We ran the Boltzmann equation for a metal (r²SCAN, scaled by Ziman's formula, with PBEsol's spin-orbit correction) on KNa8Tl4 in I4/mmm, No. 139 and found that its resistivity due to phonon scattering at 77 K, calculated with Ziman's formula is 10.46 μΩ·cm.